According to r2SCAN, tetragonal Y5Ir4Ge10(210) in P4/mbm, #127 has a surface energy of 1.4 J/m2.

According to r2SCAN, Co2RhIr in P4mm has a field gradient's asymmetry (Rh) of 0.00.

At the r2SCAN level, cubic yttrium dodecaboride (YB12) in Fm-3m, #225 (at 300 K) shows a cubic forces at classical thermal displacements percent of harmonic of 13, a four phonon percent of heat carrying phonons scattering of 2 and a tunnelling percent of conductivity of 3.

According to PBE0, a complex of an aluminum substitutional on hafnium and a tantalum substitutional on hafnium in orthorhombic hafnium(IV) oxide (HfO2) in Pca21, #29 (remark: some electrons of Al_Hf–Ta_Hf(-4) may be the host's own; Al_Hf–Ta_Hf(-4) may not be converged; some electrons of Al_Hf–Ta_Hf(-5) may be the host's own; Al_Hf–Ta_Hf(-5) may not be converged) has a transition level above valence band (-4/-5) of 6.06 eV.

According to r2SCAN, Ni in I4/mmm has a unscreened plasma energy of free electrons of 7.76 eV, a least unscreened plasma energy over polarisations of 7.44 eV, a lowest plasmon of 5.00 eV, a width of clear window above plasmon of 0.00 eV, a plasmonic quality −ε1/ε2 at 633 nm of 0.66 and a sunlight absorbed by an opaque piece of 26 %. In experiments on Ni (Fm-3m), the plasma energy is 4.9 eV.

According to r2SCAN+rVV10, cubic SrRh4Bi12 in Im-3, #204 has a mean Bader charge (Sr) of 1.37 e, a mean Bader charge (Rh) of -0.59 e and a mean Bader charge (Bi) of 0.08 e.

At the DD-RSH-CAM level, the fluorine vacancy in orthorhombic BaGaF5 in P212121, #19 (site 4a at 0.12 0.65 0.17) shows a transition level above valence band (+1/-1) of 9.61 eV and a transition level below conduction band (+1/-1) of 2.84 eV.

According to r2SCAN, La2Rh3IrGa4 in P-4m2 has a mean Bader charge (La) of 1.61 e, a mean Bader charge (Rh) of -0.80 e, a mean Bader charge (Ir) of -1.17 e and a mean Bader charge (Ga) of 0.09 e.

According to r2SCAN+rVV10, amorphous Si0.12Te0.8Se0.08 (remark: a learned potential made the glass; this method failed its lab check; its conductivities tend to be low) has a Allen-Feldman thermal conductivity (600 K) of 0.130 W/(m K).

At the r2SCAN level, monoclinic Li3CrH7 in Cm, #8 shows a nearest neighbours (Cr–H) of 1.63 Å and a nearest neighbours (Li–H) of 1.83 Å.

At the r2SCAN+rVV10 level, orthorhombic CsKLi4Sb2 in Pmm2, #25 shows a hole mass (along a) of 0.20 m_e, a hole mass (along b) of 0.75 m_e and a hole mass (along c) of 17 m_e.

According to r2SCAN+rVV10, monoclinic C8H6Br2Cl2CuN4(001) in P21/c, #14 (H (out of NH) termination above C, N (out of NH), H, C, C, Cl, NBr, C, CuH2, C, NBr, Cl, C, C, H, NH, C, C, NH and H) has a tensile surface stress averaged over directions of 0.0 N/m.